First-principles data

At the DFT-r2SCAN level, the (001) LaRuGe surface (P4/nmm) shows a workfunction of 2.21 eV.
At the WC level, La7YO12 (Pm) (at 3 GPa) shows a calculated direct band gap of 2.582 eV.